Task: estimate the r2SCAN result for AgGaBr4 [C2221].
Answer: magnetic moment 0.00 μB/formula unit

Q: What does r2SCAN give for orthorhombic SnCsSb [Pnma]?
A: The magnetic moment is 0.00 μB/formula unit.

Q: What does r2SCAN+rVV10 give for α-indium(III) selenide [P63mc]?
A: The magnetic moment is 0.00 μB/formula unit.

Task: estimate the r2SCAN result for tetragonal Au5NiCaAs3 [I4mm].
Answer: magnetic moment 0.00 μB/formula unit

Q: What does r2SCAN+rVV10 give for triclinic NiAuO5N [P-1]?
A: The magnetic moment is 0.00 μB/formula unit.

Q: What does r2SCAN give for tetragonal Ir4OsCoTa2 [P4/mmm]?
A: The magnetic moment is 0.00 μB/formula unit.

Q: What does HSEsol give for RaAl2Se4 [C2]?
A: The magnetic moment is 0.00 μB/formula unit.

Task: estimate the r2SCAN+rVV10 result for orthorhombic Bi3Ba5O [Pnma].
Answer: magnetic moment 0.00 μB/formula unit

Task: estimate the r2SCAN result for Sb(SO4)Cl [Cc].
Answer: magnetic moment 0.00 μB/formula unit

Task: estimate the r2SCAN result for rhombohedral Ni2Co3Ru2 [R3m] (remark: not the ground state).
Answer: magnetic moment 8.05 μB/formula unit

Task: estimate the r2SCAN result for orthorhombic AlCu2Co2Ir [Imm2] (remark: another spin order may be lower).
Answer: magnetic moment 3.96 μB/formula unit

Q: What does r2SCAN give for rock salt copper(I) chloride?
A: The magnetic moment is 0.00 μB/formula unit.